CoS (C2/m, #12), T/K = 300
functional: r2SCAN+rVV10
lattice thermal conductivity (κl) along [100]: 8.4 W m-1 K-1
κL along b: 13 W m-1 K-1
κL along c: 2.7 W m-1 K-1

Nb5Mn4P4 (I4/m, #87)
functional: r2SCAN
magnetic moment: 0.00 μB/atom

AgHg2InTe4 (I-42m)
functional: r2SCAN+rVV10
Te-site Vzz: -18.5 ×10²¹ V/m²
asymmetry parameter of the electric field gradient at Te: 0.60

NiB (Cmcm)
functional: r2SCAN
incompressibility: 276 GPa

IrPt3Ni3 (R-3, #148)
functional: HISS
magnetic moment: 0.80 μB/atom

CaPt4Ga2 (I4/mmm, #139)
functional: r2SCAN
atomic volume: 16.7 Å3/atom

TiW2Ru5B2 (P4/mbm, #127)
functional: r2SCAN
Ti-site Vzz: -2.73 ×10²¹ V/m²
asymmetry parameter of the electric field gradient at Ti: 0.00
magnitude of e²qQ/h at the Ti site: 16.3 MHz
highest NQR transition frequency for Ti: 3.50 MHz
W-site Vzz: -22.4 ×10²¹ V/m²
asymmetry parameter of the electric field gradient at W: 0.46

Y2GeO5 (Pnma, #62)
functional: r2SCAN
ωLO,max: 839 1/cm